Q: What does RPA+ on HSE06's orbitals give for Be migration by the interstitial mechanism in SiO2 (α-quartz, charge +2) (remark: this method missed its lab check)?
A: The energy barrier to migration along [0 0 1] is 0.50 eV.

Q: What does r²SCAN give for CeCrGe3 (space group P63/mmc)?
A: The density is 7.09 g/cm^3.

Q: What does r²SCAN give for SrAu₂ZnSi (space group I4̄m2)?
A: The N(EF) with SOC is 0.35 per eV per atom.

Task: estimate the r²SCAN result for TmMnGe (space group P6̄2m).
Answer: EFG tensor eigenvalue Vzz for Mn -2.51 ×10²¹ V/m², electric field gradient asymmetry η at the manganese nucleus 0.07, abs(CQ) for Mn 20.1 MHz and highest nuclear quadrupole resonance frequency of manganese 6.01 MHz

Q: What does r²SCAN give for a (1 1 2̄)-oriented surface of silver orthovanadate (space group C2/c)?
A: The surface energy is 0.51 J m⁻².

Task: estimate the r²SCAN result for La3Ag4Au2 (space group C2/m).
Answer: n(La 5d) per atom summed over filled states 2.2, mean energy of the filled lanthanum 5d states measured from the Fermi level -2.27 eV, n(La 4f) per atom summed over filled states 0.2, mean energy of the filled lanthanum 4f states measured from the Fermi level -2.01 eV, n(Ag 4d) per atom summed over filled states 9.8 and mean energy of the filled silver 4d states measured from the Fermi level -5.05 eV

Q: What does r²SCAN give for a (112̄0)-oriented surface of CsLaTe₂ (space group R3̄m) (14.1 Å film)?
A: The surface electron affinity is 2.47 eV.

Q: What does r2SCAN+D3(BJ) give for SnGe₃S₂Se₆ (space group Pm)?
A: The average volume per atom is 23.0 Å^3/atom.

Task: estimate the r²SCAN result for bismuth vanadate (space group I4̄2m).
Answer: density 6.56 g/cm^3, energy relative to the most stable decomposition products 90 meV atom⁻¹ and crystal binding energy relative to isolated atoms 5.08 eV/atom
Experimentally, BiVO4 (pucherite, Pbcn) has a density of 6.63 g/cm³ (calculated from unit cell, X-ray).

Q: What does r²SCAN give for zinc metasilicate (space group Ibam)?
A: The mean Zn Bader volume is 10.8 Å³, the mean Si Bader volume is 2.8 Å³ and the mean O Bader volume is 16.1 Å³.

Q: What does r²SCAN give for PdCuAl₂ (space group P4/mmm)?
A: The average QTAIM charge of Pd is -1.93 e, the average QTAIM charge of Cu is -1.37 e and the average QTAIM charge of Al is 1.65 e.

Q: What does r2SCAN+rVV10 give for iridium(001)/lithium fluoride (001)?
A: The interlayer distance at the interface is 2.96 angstrom.

Task: estimate the r2SCAN+rVV10 result for a LiTl(100)/tribarium silicate (001) stack.
Answer: minimum distance across the interface d_min 1.82 angstrom and interface dipole (ID) 2.69 eV

Q: What does r2SCAN+rVV10 give for MgGa2Te4 (space group I-42m) (at 300 K)?
A: The lattice thermal conductivity along the a axis within a single 100 nm grain is 5.0 W/m-K, the b-axis lattice thermal conductivity of a single 100 nm grain is 5.0 W/m-K and the lattice thermal conductivity along the c axis within a single 100 nm grain is 1.7 W/m-K.

Q: What does Boltzmann equation in the hybrid HSE06 give for ZrCuSiAs-type LaZnAsO (space group P4/nmm) (temperature: 300)?
A: The direction-averaged lattice thermal conductivity κ_lat at 300 K from the HSE06 phonon BTE is 6.06 W/m-K, the lowest principal lattice thermal conductivity κ_lat at T = 300 K with the HSE06 hybrid functional is 2.95 W/m-K, the maximum-to-minimum directional phonon thermal conductivity ratio at 300 K from HSE06 is 2.6, the mean relative phonon linewidth at 300 K (HSE06) is 1.9 % and the coherence fraction κC/κL at 300 K (HSE06, BTE) is 2.00 %.

Task: estimate the r2SCAN+rVV10 result for SrCa₂YTe₄ (space group P2/m).
Answer: shear modulus 28.4 GPa, modulus of elasticity 70.7 GPa, Poisson's coefficient ν 0.24, density 4.97 g/cm^3, hydrostatic bulk modulus 46.0 GPa and Ranganathan–Ostoja-Starzewski anisotropy index 1.2